DFT results

orthorhombic Hf2Co2Zn (Immm, orthorhombic) / DFT-r2SCAN / unit-cell volume (10 atoms) 154.2 Å³
tetragonal Ca4Bi2O (I4/mmm, tetragonal) / DFT-r2SCAN / unit-cell volume (Z = 2) 371.7 Å³
monoclinic Bi2SbAsO8 (P21, monoclinic) / r2SCAN+rVV10 / unit-cell volume 295.2 Å³ / number of atoms in the cell 24 / volume per atom 12.30 Å³
tetragonal La2Dy2Mg2InAl (P-4m2, tetragonal) / DFT-r2SCAN / unit-cell volume (8 atoms) 221.8 Å³
orthorhombic Y2Mn2IrRuGe4 (C222, orthorhombic) / DFT-HSE06 / unit-cell volume (Z = 2) 352.7 Å³ / volume per atom 17.63 Å³
tetragonal Nb4Ru3Al (P4/mmm, tetragonal) / DFT-PBEsol / unit-cell volume 126.5 Å³ / number of atoms in the cell 8 / volume per atom 15.81 Å³
triclinic Er5V2O12 (P-1, triclinic) / r2SCAN+U / unit-cell volume 233.7 Å³ / number of atoms in the cell 19
orthorhombic W5O12F2 (Cmmm, orthorhombic) / DFT-r2SCAN / unit-cell volume (Z = 2) 529.0 Å³
monoclinic CsIn3Te5 (Cm, monoclinic) / r2SCAN+rVV10 / unit-cell volume 702.0 Å³ / number of formula units Z 2 / volume per atom 39.00 Å³
double perovskite Ba2MoNiO6 / DFT-r2SCAN (remark: not the ground state) / unit-cell volume 521.8 Å³ / number of formula units Z 4 / volume per atom 13.04 Å³
orthorhombic HfPdAuIn (Imm2, orthorhombic) / r2SCAN+SOC / unit-cell volume 145.8 Å³ / number of atoms in the cell 8 / volume per atom 18.22 Å³
orthorhombic NaSc(SeO3)2 (Pnma, orthorhombic) / rev-vdW-DF2 / unit-cell volume (Z = 4) 575.6 Å³
orthorhombic Ta2TiWSi4 (Pmm2, orthorhombic) / PET-OMAD-S (machine-learned potential) / unit-cell volume 120.3 Å³ / number of formula units Z 1
Bi3Cu3Sn2 (Pmm2) / DFT-PBEsol / unit-cell volume 181.2 Å³ / number of formula units Z 1
RhPtCu6 (P-6m2) / MACE-MPA-0 (machine-learned potential) / unit-cell volume (Z = 1) 102.4 Å³
orthorhombic Nb4Mo3Pt (Pmmm, orthorhombic) / HSEsol / unit-cell volume (Z = 1) 129.2 Å³
orthorhombic Al3AsSb2 (Imm2, orthorhombic) / revPBE / unit-cell volume (Z = 2) 341.0 Å³ / volume per atom 28.41 Å³
rhombohedral GeC (R-3m, rhombohedral) / PBE+D3 / unit-cell volume (hexagonal axes) 198.3 Å³ / number of formula units Z 6
tetragonal NbNi6Ga (P4/mmm, tetragonal) / BEEF-vdW / unit-cell volume (Z = 1) 96.50 Å³
trigonal Sc2Cu3Zn (P-3m1, trigonal) / DFT-HSE06 / unit-cell volume 95.40 Å³ / number of formula units Z 1 / volume per atom 15.90 Å³
GeSiO4 (I-4m2) / SevenNet-0 (machine-learned potential) / unit-cell volume 117.5 Å³ / number of formula units Z 2 / volume per atom 9.792 Å³
monoclinic OsS2Br12 (C2/m, monoclinic) / rVV10 / unit-cell volume 943.1 Å³ / number of atoms in the cell 30
SrCoO3 (C2221) / r2SCAN+U / unit-cell volume (Z = 8) 456.4 Å³
monoclinic YGaAl2N4 (C2/m, monoclinic) / DFT-PBEsol / unit-cell volume (16 atoms) 162.5 Å³
ZnCdGe2P2As2 (C2) / CHGNet 0.3.0 (machine-learned potential) / unit-cell volume 374.9 Å³ / number of formula units Z 2
monoclinic Zn3WO6 (C2/c, monoclinic) / r2SCAN+rVV10 / unit-cell volume 449.2 Å³ / number of formula units Z 4
tetragonal NaLuCr2O8 (I-4m2, tetragonal) / DFT-r2SCAN / unit-cell volume 305.8 Å³ / number of formula units Z 2
rhombohedral CdSnO3 (R32, rhombohedral) / DFT-PBEsol / unit-cell volume (hexagonal axes) 388.9 Å³ / number of formula units Z 6 / volume per atom 12.96 Å³
Sr4Pt (P2/m) / PET-OMat-S (machine-learned potential) / unit-cell volume 231.0 Å³ / number of formula units Z 1
triclinic BaPbAl4O2(BO3)4 (P-1, triclinic) / DFT-r2SCAN / unit-cell volume (48 atoms) 611.5 Å³
tetragonal KRbMg2Bi2 (P4mm, tetragonal) / PET-MAD-S 1.6 (machine-learned potential) / unit-cell volume 207.9 Å³ / number of atoms in the cell 6
monoclinic In2Se3 (P21, monoclinic) / r2SCAN+rVV10 / unit-cell volume 261.2 Å³ / number of atoms in the cell 10